At the HSE06 level, monoclinic CoRhAs2S2 in P21 shows a cell volume V of 181.1 Å³ and a number of formula units Z of 2.
At the r2SCAN level, monoclinic Y6Pd2S in P21/c shows a unit cell volume of 477.5 Å³ and a number of atoms in the cell of 18.
According to HSE06, orthorhombic manganese tetraboride in Pnnm has a volume of the conventional unit cell (10 atoms) of 70.95 Å³.
According to LAK, trigonal Sc3As2Te in P-3m1 has a unit cell volume (6 atoms) of 137.2 Å³ and a volume per atom of 22.87 Å³.
According to PBEsol, cubic strontium in Im-3m has a unit cell volume of 101.8 Å³, a number of atoms in the cell of 2 and a volume per atom of 50.90 Å³.
According to PBE, tetragonal MnFe2Pt9 in P4/mmm has a volume of the conventional unit cell (Z = 1) of 180.0 Å³.
At the r2SCAN level, tetragonal TaV3Mn2Os2 in I4mm shows a cell volume V (Z = 2) of 212.6 Å³ and a volume per atom of 13.29 Å³.
According to PET-OMat-S (machine-learned potential), GaMnRh2 in P4/mmm has a volume of the conventional unit cell (Z = 1) of 55.56 Å³ and a volume per atom of 13.89 Å³.
According to r²SCAN+rVV10, monoclinic CsC8P in C2/m has a cell volume V (40 atoms) of 576.4 Å³.
According to PBEsol, orthorhombic strontium stannate in Imma has a unit-cell volume (Z = 4) of 265.9 Å³.
At the r2SCAN level, orthorhombic LiCaIr4B4 in F222 shows a volume of the unit cell of 569.2 Å³ and a number of formula units Z of 4.
According to PBE, tetragonal LiAu2Sb2 in I4/mmm has a cell volume V of 257.3 Å³, a number of atoms in the cell of 10 and a volume per atom of 25.73 Å³.
At the HSE06 level, trigonal Zn4STe3 in P3m1 shows a cell volume V of 213.3 Å³, a number of atoms in the cell of 8 and a volume per atom of 26.67 Å³.
According to r2SCAN, trigonal Sb2B2P3As in P3m1 has a unit-cell volume of 148.6 Å³, a number of atoms in the cell of 8 and a volume per atom of 18.57 Å³.
At the PET-OMAD-S (machine-learned potential) level, PbC3 in P-4m2 shows a unit cell volume (4 atoms) of 46.86 Å³.
At the PBEsol level, rhombohedral Tl2Mg2S3 in R-3m shows a volume of the conventional unit cell (hexagonal axes, 21 atoms) of 475.0 Å³.
At the BEEF-vdW level, rhombohedral Na3ScCl6 in R-3 shows a unit cell volume (hexagonal axes, Z = 3) of 770.2 Å³ and a volume per atom of 25.67 Å³.
According to PBEsol, Cu2CdSiSe3Te in Cm has a volume of the unit cell (16 atoms) of 372.1 Å³ and a volume per atom of 23.26 Å³.
At the SevenNet-0 (machine-learned potential) level, Zn2GePbP4 in I-4 shows a cell volume V (Z = 2) of 366.7 Å³.
According to r²SCAN+rVV10, LaCuOS in P4/nmm has a cell volume V (8 atoms) of 133.1 Å³.
At the r2SCAN level, orthorhombic CrTi2O6 in Pmma shows a volume of the conventional unit cell of 363.2 Å³, a number of atoms in the cell of 36 and a volume per atom of 10.09 Å³.
At the r²SCAN+U level, tetragonal BaFeO3 in I4/mcm shows a cell volume V of 249.4 Å³ and a number of atoms in the cell of 20.
According to PBEsol, monoclinic Al2B2AsP3 in Pm has a volume of the unit cell (8 atoms) of 129.0 Å³.
At the PBEsol level, WC-type hafnium monosulfide in P-6m2 shows a unit cell volume (2 atoms) of 33.28 Å³.
At the PET-OMat-S+D3(BJ) (machine-learned potential) level, triclinic C10H6N2O4 in P-1 shows a cell volume (44 atoms) of 429.1 Å³.
According to HSE12s, cubic Sr2UMgO6 in Fm-3m has a cell volume of 544.9 Å³, a number of formula units Z of 4 and a volume per atom of 13.62 Å³.
According to PBEsol, tetragonal BaAg2InSe4 in I-42m has a unit cell volume (Z = 2) of 420.1 Å³.
According to r2SCAN, Nd4TiSn3O14 in R-3m has a cell volume (hexagonal axes) of 879.1 Å³ and a number of formula units Z of 3.
At the rev-vdW-DF2 level, CdI2-type ferrous chloride shows a unit cell volume (3 atoms) of 60.76 Å³.
At the r²SCAN+rVV10 level, tetragonal ZrIn in P4/mmm shows a volume of the conventional unit cell (Z = 1) of 43.36 Å³ and a volume per atom of 21.68 Å³.
According to r²SCAN+rVV10, orthorhombic CsAgLaCl5 in Ima2 has a cell volume V (32 atoms) of 889.3 Å³.
According to PET-MAD-S 1.6+D3(BJ) (machine-learned potential), monoclinic ScInS3 in P21/m has a conventional cell volume of 223.1 Å³, a number of formula units Z of 2 and a volume per atom of 22.31 Å³.